First-principles data

- rhombohedral Cu3VSSe3 in R3m, #160: LDA unit cell volume (hexagonal axes, Z = 3) 476.4 Å³
- tetragonal KLi2Pd2 in P4/nmm, #129: r2SCAN cell volume V (20 atoms) 464.6 Å³
- BiTiO3 in Pm-3m: LAK unit cell volume 63.43 Å³, number of formula units Z 1, volume per atom 12.69 Å³
- lillianite (Pb3Bi2S6): r2SCAN unit cell volume (Z = 4) 1157 Å³
- hexagonal BaAg3Se3 in P63/m, #176: r2SCAN+rVV10 unit cell volume (Z = 2) 403.8 Å³
- hexagonal ZrSiC2 in P63mc, #186: PET-OMat-S+D3(BJ) (machine-learned potential) unit cell volume (Z = 2) 106.2 Å³, volume per atom 13.28 Å³
- tetragonal MgRh2Si in P4/mmm, #123: r2SCAN conventional cell volume 54.56 Å³, number of atoms in the cell 4
- cubic SrSnO3 in Pm-3m, #221: SevenNet-l3i5 (machine-learned potential) unit cell volume 69.51 Å³, number of atoms in the cell 5, volume per atom 13.90 Å³